LiNbO3-type TiFeO₃
functional: r²SCAN
magnetic moment per formula unit: 0.00 μB

Cs2ZnGeO4 (I-4)
functional: r2SCAN+U
magnetic moment per formula unit: 0.00 μB

tetragonal Ba₃CrO₄F (#140)
functional: r²SCAN
magnetic moment per formula unit: 0.00 μB

tetragonal Fe₂Co₃Cu₃ (#99)
functional: LDA
remark: another spin order may be lower
magnetic moment per formula unit: 9.69 μB